Calculated properties

YOs2B2 (#139) / r2SCAN meta-GGA / volume of the unit cell (10 atoms) 151.0 Å³ / volume per atom 15.10 Å³
W2Ru3Cu3 (#38) / r²SCAN+SOC / volume of the conventional unit cell (16 atoms) 213.9 Å³ / volume per atom 13.37 Å³
YZrN2 (#123) / r2SCAN meta-GGA / cell volume (Z = 1) 52.78 Å³
La2NI3 (C2/m) / r²SCAN+rVV10 / conventional cell volume 810.5 Å³ / number of formula units Z 4
plumbic oxide (#62) / SevenNet-l3i5 (machine-learned potential) / volume of the unit cell (Z = 4) 168.2 Å³ / volume per atom 14.02 Å³
Cs5Ag2F8 (#12) / DFT (PBE) / unit cell volume 845.1 Å³ / number of atoms in the cell 30 / volume per atom 28.17 Å³
PbHgSeTe (#156) / PET-MAD-S 1.6 (machine-learned potential) / volume of the unit cell (4 atoms) 149.4 Å³
LiKO (#160) / MACE-MPA-0 (machine-learned potential) / unit cell volume (hexagonal axes, Z = 3) 140.0 Å³ / volume per atom 15.56 Å³
Fe3O2F5 (#5) / r²SCAN+U / cell volume (40 atoms) 453.6 Å³ / volume per atom 11.34 Å³
Cr3Fe2Ir4 (#71) / MACE-MPA-0 (machine-learned potential) (remark: not the ground state) / conventional cell volume (Z = 2) 235.0 Å³
scheelite-type barium molybdate(VI) (#88) / DFT (PBEsol) / conventional cell volume (Z = 4) 392.9 Å³
AgGaTe2 (I-42d) / r2SCAN meta-GGA / unit-cell volume 491.2 Å³ / number of formula units Z 4